| crystal | symmetry | case | functional | result |
|---|---|---|---|---|
| La2MgPtO6 | P21/c | (001) surface, ending in half a plane of La2O2 over 2 O | r2SCAN | surface energy 1.93 J m-2 |
| tetragonal BaCoRuGe2 | I-4m2 | - | r2SCAN | Ba 5p PDOS per atom integrated over occupied states 6.0; band center ε_5p − EF of occupied Ba states -13.38 eV; Co 3d PDOS per atom integrated over occupied states 8.0; band center ε_3d − EF of occupied Co states -1.39 eV; Ru 4d PDOS per atom integrated over occupied states 7.6; band center ε_4d − EF of occupied Ru states -2.30 eV |
| tetragonal Ba5Ag2Sn | I4/mcm | - | r2SCAN | G 8.7 GPa; elastic modulus (E) 22.7 GPa; ν 0.31; crystal density 5.15 g cm⁻³; bulk modulus −V(∂P/∂V) 19.7 GPa; A^U 0.26 |
| orthorhombic Na3Sr2EuBiP2 | Amm2 | - | r²SCAN+rVV10 | electron effective mass m* 0.23 m0 |
| La3AuSiSe7 | P63 | - | r²SCAN+rVV10 | average Bader volume of La 21.6 Å^3; average Bader volume of Au 21.7 Å^3; average Bader volume of Si 7.9 Å^3; average Bader volume of Se 30.5 Å^3 |
| triclinic C6H20BGaO | P-1 | - | r²SCAN+rVV10 | elastic constant C44 0.4 GPa; elastic constant C55 2.1 GPa; elastic constant C66 5.9 GPa; elastic constant C14 -0.5 GPa; elastic constant C15 -0.1 GPa; elastic constant C16 -0.1 GPa |
| monoclinic SrAlTaO5 | C2/c | - | r2SCAN | one-dimensional rms displacement of Sr atoms at 0 K 0.043 Å; one-dimensional rms displacement of Al atoms at 0 K 0.042 Å; one-dimensional rms displacement of Ta atoms at 0 K 0.027 Å; one-dimensional rms displacement of O atoms at 0 K 0.056 Å |
| monoclinic In2Sn3F8 | C2/c | - | r²SCAN+rVV10 | Vzz(In) -8.58 ×10²¹ V/m²; η of the EFG at In 0.18; In quadrupolar coupling magnitude 160 MHz; highest ν_NQR(In) 26.6 MHz |
| ZrTiSi | P4/nmm | - | mBEEF | computed VBM–CBM gap 0.00 eV |
| monoclinic Ca2Ir2Al | C2/c | - | r2SCAN | interband imaginary permittivity ε″ at 3 eV 13; interband imaginary permittivity ε″ at 5 eV 5.4 |
| monoclinic YClBr2 | C2/m | 2D form, number of layers: 3 | PET-OMat-S+D3(BJ) (machine-learned potential) | cleaving energy 0.16 J m-2 |
| tetragonal Rb2SnBr2Cl2 | I4/mmm | - | r²SCAN+rVV10 | Vzz(Br) 10.5 ×10²¹ V/m²; η of the EFG at Br 0.00; Br quadrupolar coupling magnitude 78.3 MHz; highest ν_NQR(Br) 39.1 MHz; Vzz(Cl) 9.03 ×10²¹ V/m²; η of the EFG at Cl 0.23 |